DFT results

Compound, Symmetry, Method, Electronic heat capacity coefficient γ [mJ/(mol K²)]
ScZn2NiB, "P4/mmm, #123", PBEsol+DMFT, 4.720
Ru2IrO6, "P-3m1, #164", PBEsol+DMFT, 9.837
RhNi3, "P6_3/mmc, #194", PBEsol+DMFT, 45.48
BaRhPb3, "I4mm, #107", PBEsol+DMFT, 4.990